Compound & Theory & Remark & Work function of the parted electrode [eV] & Unrelaxed work of separation [J/m²] \\
\hline
crystalline Mo$_{3}$VC$_{4}$/a-HfO$_{2}$ interface & DFT-r2SCAN & a learned potential made the glass & 4.146 & 1.268 \\